| compound | space group | functional | remark | S_a (undoped, 300 K) [uV/K] | S_a (undoped, 600 K) [uV/K] | S_a (undoped, 900 K) [uV/K] | S_c (undoped, 300 K) [uV/K] | S_c (undoped, 600 K) [uV/K] | S_c (undoped, 900 K) [uV/K] |
|---|---|---|---|---|---|---|---|---|---|
| CoGa₃ | P4₂/mnm | r²SCAN + spin-orbit coupling | The undoped crystal's own electrons and holes change the coefficient by 10 μV/K or more up to 10²¹ per cm³ at 300 K, up to 10²¹ at 600 K and up to 10²¹ at 900 K, and the second set's often at heavier doping and lower temperature too. Those values, of which some even have their sign reversed, hang on the overlap, and on giving electrons and holes the same relaxation time | -13 | -28 | -42 | 8 | 6 | -11 |